DFT-r2SCAN predicts that La₂Pd₅PtSi in Cm has an average distance from the La site to its 15 nearest neighbors of 3.229 Å.